1. Ni$_{3}$Pt (P6$_{3}$/mmc): WC magnetic moment 2.40 μB per formula unit
2. YRh$_{2}$B$_{2}$C (I4/mmm): r2SCAN magnetic moment 0.00 μB per formula unit
3. ScMg4 (I4/m): r2SCAN magnetic moment 0.39 μB per formula unit
4. FeCo2Ni2 (R3m): HSEsol (remark: doubtful: the run may have ended in a false, metastable or unconverged electronic or spin state; another spin order may be lower) magnetic moment 8.38 μB per formula unit
5. Rb$_{3}$SrNp$_{2}$O$_{9}$ (P$\bar{3}$m1): r2SCAN magnetic moment 0.00 μB per formula unit
6. Ir$_{3}$Fe$_{3}$Ni (Cmcm): PBEsol (remark: not the ground state) magnetic moment 6.61 μB per formula unit
7. CrAg2 (Cmcm): vdW-DF-cx (remark: not the ground state) magnetic moment 4.26 μB per formula unit
8. zinc blende manganese sulfide: r2SCAN+rVV10 magnetic moment 0.00 μB per formula unit
9. MnV2 (I41/amd): AM05 (remark: another spin order may be lower) magnetic moment 1.49 μB per formula unit
10. HfFe$_{6}$Ge$_{4}$Si$_{2}$ (P6/mmm): r2SCAN magnetic moment 0.00 μB per formula unit
11. NbMnPb$_{2}$Si$_{2}$ (C2/m): SCAN (remark: another spin order may be lower) magnetic moment 3.47 μB per formula unit
12. Fe$_{2}$Pt$_{3}$Ni (C2/m): HSE06 (remark: another spin order may be lower) magnetic moment 9.28 μB per formula unit
13. LiCo$_{3}$Rh$_{4}$ (P4/mmm): r2SCAN magnetic moment 10.87 μB per formula unit
14. ErScIr4Si4 (Pmma, #51): PBE (remark: 4f moments left out) magnetic moment 0.00 μB per formula unit
15. VO (vanadium monoxide) (P$\bar{6}$2m): MN15-L (remark: other calculations of this phase find no net moment) magnetic moment 1.01 μB per formula unit
16. VS$_{2}$ (vanadium disulfide) (P6$_{3}$/mmc): r2SCAN+D3(BJ)+SOC (remark: other calculations of this phase find no net moment) magnetic moment 0.92 μB per formula unit